Formula & Symmetry & Case & Theory & Activation energy for migration in all three dimensions [eV] \\
\hline
Ba$_3$Al$_2$Ge$_4$ & C2/m & diffusion of interstitial Ge, path: the easiest that leads in all three directions & r²SCAN on a learned potential's paths & 1.09 \\